Calculations on Ca$_3$Zn$_2$Ga [C2/c] with DFT (r2SCAN) yield a cell volume V of 623.3 Å³, a number of atoms in the cell of 24 and a volume per atom of 25.97 Å³. Calculations on orthorhombic perovskite LaMnO$_3$ with hybrid DFT (HSE06) yield a volume of the conventional unit cell of 246.4 Å³ and a number of atoms in the cell of 20. With DFT (LDA), we obtain for W2MoSe4Te2 [P3m1] a unit cell volume of 195.1 Å³ and a number of atoms in the cell of 9. Calculations on Cm$_5$Ru$_2$O$_{12}$ [C2/m] with DFT (r2SCAN) yield a cell volume V (38 atoms) of 536.2 Å³. With DFT (PBEsol), we obtain for CaCuMnGe$_2$ [I$\bar{4}$m2] a conventional cell volume (10 atoms) of 172.0 Å³ and a volume per atom of 17.20 Å³. With DFT (PBE), we obtain for tetragonal AgGaS$_2$ a conventional cell volume of 353.6 Å³ and a number of formula units Z of 4. Calculations on C$_8$H$_{32}$N$_4$O$_{16}$P$_4$ [I$\bar{4}$] with r2SCAN+D3(BJ) yield a unit cell volume (128 atoms) of 1109 Å³ and a volume per atom of 8.664 Å³. With BEEF-vdW, we obtain for Y3NiAl4 [Im-3m] a cell volume of 340.4 Å³ and a number of atoms in the cell of 16. Calculations on Cr2O3 [R-3c] with r2SCAN+rVV10 yield a conventional cell volume (hexagonal axes, 30 atoms) of 286.5 Å³. With OFR2, we obtain for FePd$_2$Se$_2$ [Ibam] a unit cell volume of 314.8 Å³ and a number of atoms in the cell of 20. Calculations on TiNi$_4$ [I4/m] with DFT (r2SCAN) yield a conventional cell volume of 112.9 Å³, a number of atoms in the cell of 10 and a volume per atom of 11.29 Å³. With SevenNet-0+D3(BJ) (machine-learned potential), we obtain for chalcopyrite CdGeAs$_2$ [I$\bar{4}$2d] a volume of the conventional unit cell (16 atoms) of 405.0 Å³. Calculations on InSbSe$_2$Te [R3m] with PBE+D3(BJ) yield a conventional cell volume (hexagonal axes) of 412.6 Å³ and a number of atoms in the cell of 15. With GFN1-xTB (tight binding), we obtain for Pb4SeTe2S [Cmmm] a unit-cell volume of 442.8 Å³, a number of formula units Z of 2 and a volume per atom of 27.68 Å³. Calculations on TiRuC [P$\bar{6}$2m] with DFT (r2SCAN) yield a volume of the conventional unit cell (9 atoms) of 98.82 Å³. With r2SCAN+U, we obtain for ZnNiGaO$_4$ [C2/c] a volume of the unit cell of 282.5 Å³, a number of formula units Z of 4 and a volume per atom of 10.09 Å³.